Hg$_4$SSe$_3$ (#160) by PBEsol (remark: without LO-TO splitting) → maximum zone-center phonon frequency (no LO-TO splitting) 246 1/cm
Ca$_2$ScPt$_3$Si$_4$ (#115) by r2SCAN → formation enthalpy -0.94 eV per atom
BaSrMg4In2Ga2 (Amm2) by MS0 → calculated bandgap 0.00 eV
Pt$_3$Ga$_2$Bi (#63) by r2SCAN → real part of the dielectric function at 633 nm -8.0, Im(ε) at 633 nm 15
CaMg$_4$Au$_2$ (#136) by r2SCAN → shear elastic modulus 21.2 GPa, modulus of elasticity in tension 56.4 GPa, ν 0.33, mass per unit volume 5.75 g/cc, bulk modulus 54.6 GPa, universal anisotropic index 2.0
Ca$_3$Al$_2$Ge$_2$ (#71), mobile holes (h⁺) by HSE06+SOC → thermopower at 300 K for a doping level of 1e+20 cm⁻³ -1 μV K⁻¹, thermopower at 300 K for a doping level of 1e+21 cm⁻³ -4 μV K⁻¹
Zn$_2$SnSiP$_4$ (#82), Sb replacing Sn by r²SCAN with HSE06 band edges → charge-state transition level (+1/0) referenced to the VBM 1.40 eV, charge-state transition level (+1/0) under the CBM 0.55 eV, charge-state transition level (0/-1) referenced to the VBM 1.77 eV, charge-state transition level (0/-1) under the CBM 0.18 eV
BaMgF$_4$ (barium magnesium fluoride) (#63) by HSE06+BSE → exciton binding energy (lowest direct state) 1.399 eV, excitation energy of the lowest-lying bright excitonic state 7.902 eV, RI at 589 nm (incl. excitons) 1.541 [experimental value: BaMgF4 (Cmc21): refractive index 1.4674 (single crystal, greatest principal value)]